Simulation summary

At the r2SCAN+rVV10 level, Be5ZnAs2Se3 (Imm2) shows an atomic volume of 16.9 Å^3/atom. At the r2SCAN+rVV10 level, SnBiSb2 (R-3m) shows an atomic volume of 29.9 Å^3/atom. At the r2SCAN level, AgZn4Ga (F-43m) shows an atomic volume of 15.5 Å^3/atom. At the MACE-MPA-0 (machine-learned potential) level, MgCa2S3 (Immm) shows an atomic volume of 21.5 Å^3/atom.